At the HSE06+D3(BJ) level, GeSi3O8 (P3) (+1.6% uniaxial strain along [0001]) shows a computed band gap of 6.56 eV.

At the GW (G0W0@r²SCAN) level, Ra2SrHf3O9 (P21/c) shows a computed band gap of 5.82 eV.

According to HSE06@PBE, spinel CdAl2O4 has a computed band gap of 4.40 eV.

According to r²SCAN+rVV10, TiGeSb (P4/nmm) has a computed band gap of 0.00 eV.

At the HSE06@PBE level, zincblende InP (-1% (111) biaxial strain) shows a computed band gap of 1.37 eV. Experiment gives unstrained InP (F-43m) a band gap of 1.35 eV (300 K).

According to HSE, orthorhombic H2 Na2 S1 Se1 (Pmc2_1, No. 26) has a computed band gap of 3.80 eV.

According to DD-r²SCANH with spin-orbit coupling, tetragonal C4 O4 Ra1 (I4_1/a, No. 88) has a computed band gap of 5.58 eV.

According to r²SCAN+rVV10, monoclinic C2 La3 N2 (C2/m, No. 12) has a computed band gap of 0.00 eV.

According to r²SCAN+rVV10, tetragonal As2 Ca1 (I4/mmm, No. 139) has a computed band gap of 0.00 eV.

According to HSE, trigonal Bi1 Cl3 (P-31c, No. 163) has a computed band gap of 3.04 eV.

According to HSEsol, CaCu2S2 (P-3m1) has a computed band gap of 2.43 eV.

According to GGA-PBE, monoclinic LiBaPO4 has a computed band gap of 5.05 eV.

According to HSEsol, rhombohedral Al2 S3 (R-3c, No. 167) has a computed band gap of 3.34 eV. Measurements on Al2 S3 (α, P61) find a band gap of 4.1 eV (300 K).

According to r²SCAN, Mn2TiGa (Fm-3m) has a computed band gap of 0.00 eV.

At the r²SCAN level, monoclinic Li4 O6 Sb1 Sc1 (C2, No. 5) shows a computed band gap of 4.49 eV.

According to G0W0 with spin-orbit coupling, Na2LiI5 (P-3m1) has a computed band gap of 3.14 eV.